{"formula": "Ni3Ba2O8", "sg": "C2/m, No. 12", "case": "holes", "xc": "r2SCAN+U+SOC", "remark": "The undoped crystal's own electrons and holes change the coefficient by 10 μV/K or more up to 10¹⁸ per cm³ at 600 K and up to 10¹⁹ at 900 K, and the second set's often at heavier doping and lower temperature too. Those values hang on the gap, and on giving electrons and holes the same relaxation time. HSE06 gives these bands a gap of 2.23 eV", "thermopower S with 1e+18 carriers/cm³ at 900 K [μV/K]": 28, "thermopower S with 1e+19 carriers/cm³ at 900 K [μV/K]": 392, "thermopower S with 1e+20 carriers/cm³ at 900 K [μV/K]": 399, "thermopower S with 1e+21 carriers/cm³ at 900 K [μV/K]": 204}
{"formula": "MgBaO2", "sg": "P4/nmm, No. 129", "xc": "r2SCAN+SOC", "valence-band spin splitting [meV]": 0.00, "spin-splitting coefficient αVB [eV Å]": 0.00, "SOC-induced conduction-band spin splitting [meV]": 0.00, "spin-splitting strength α in the conduction band [eV Å]": 0.00}